First-principles data

r²SCAN gives RhAsS (Pca2_1, no. 29) a square root of the a-axis mean-square displacement of Rh at 298 K of 0.053 angstrom, a u_rms(Rh) along b at 298 K of 0.052 angstrom, a u_rms,∥c(Rh, 298 K) of 0.053 angstrom, a square root of the a-axis mean-square displacement of As at 298 K of 0.057 angstrom, a u_rms(As) along b at 298 K of 0.057 angstrom and a u_rms,∥c(As, 298 K) of 0.057 angstrom.

r2SCAN+rVV10 predicts that C16H8F4N2 (C2/c, no. 15) has a conduction-band effective mass at 3° from the c axis of 3.4 m_e, an electron effective mass along [010] of 4.7 m_e and an effective electron mass at 3° to the a* axis of 18 m_e.